First-principles data

We ran HSEsol on triclinic CaSn₃O₇ (calcium tin oxide) in P1̄ and found that its total magnetic moment per formula unit is 0.00 μB. We ran DFT-r2SCAN on Nb3Mo2CrC5N in Cm (remark: not the ground state) and found that its net magnetic moment is 1.80 μB per formula unit. We ran BEEF-vdW on SrMnAs in P4/nmm (remark: not the ground state) and found that its total magnetic moment is 2.01 μB per formula unit. When ErInTe2 in R-3m is calculated with r²SCAN+rVV10 (remark: 4f moments left out), the magnetic moment per formula unit is 0.00 μB.